DFT-r2SCAN run on LaPdZn in Pnma, +1% uniaxial strain along [001] finished: longest distance from Zn to its first shell of neighbours = 2.796 Å, mean transverse strain = -0.398 %